Simulation summary

KSnAs (P63mc, #186) was studied in r²SCAN, where its volume of the unit cell (Z = 2) equals 191.9 Å³ and its volume per atom equals 31.99 Å³.
BaCuGaP2 (P21/c, #14) was studied in r²SCAN, where its volume of the unit cell (40 atoms) equals 818.4 Å³ and its volume per atom equals 20.46 Å³.
Within r²SCAN, SrCu9Zn2 (I41/amd, #141) is found to have a volume of the unit cell (Z = 4) of 673.0 Å³.
Within SCAN+rVV10, CdBeSeTe (P3m1, #156) is found to have a volume of the unit cell of 201.8 Å³, a number of atoms in the cell of 8 and a volume per atom of 25.22 Å³.
Within PBEsol, P3Se2S (P-3m1) is found to have a volume of the unit cell of 104.5 Å³ and a number of formula units Z of 1.
Within r²SCAN, IrZn (P-6m2, #187) is found to have a volume of the unit cell of 27.66 Å³, a number of formula units Z of 1 and a volume per atom of 13.83 Å³.
Within PBEsol, rhombohedral AgBiSe2 (R-3m) is found to have a volume of the unit cell (hexagonal axes) of 285.0 Å³ and a number of atoms in the cell of 12.
ZrSnS4 (C2/m) was studied in rev-vdW-DF2, where its volume of the unit cell equals 275.1 Å³ and its number of formula units Z equals 2.
Within PET-OMat-S (machine-learned potential), LaPd2GaGe (P4/nmm, #129) is found to have a volume of the unit cell (10 atoms) of 198.4 Å³.
WNiCuAl (F-43m, #216) was studied in EAM (force field), where its volume of the unit cell (Z = 4) equals 223.0 Å³.
Within PET-MAD-S 1.6 (machine-learned potential), ZrTi2MoN4 (R3m) is found to have a volume of the unit cell (hexagonal axes, 24 atoms) of 246.6 Å³ and a volume per atom of 10.27 Å³.
BaPbZr2O6 (Pmm2) was studied in PET-OMat-S (machine-learned potential), where its volume of the unit cell (10 atoms) equals 150.8 Å³.
Within LAK, GaBSb2 (P-4m2) is found to have a volume of the unit cell (Z = 1) of 97.56 Å³.
CsRb3Br8 (Cm, #8) was studied in r²SCAN, where its volume of the unit cell equals 1027 Å³ and its number of formula units Z equals 2.
AcReH9 (P63/mmc, #194) was studied in r²SCAN, where its volume of the unit cell equals 199.8 Å³ and its number of atoms in the cell equals 22.
In2SiO (I-42d, #122) was studied in MACE-MPA-0 (machine-learned potential), where its volume of the unit cell equals 344.6 Å³ and its number of atoms in the cell equals 16.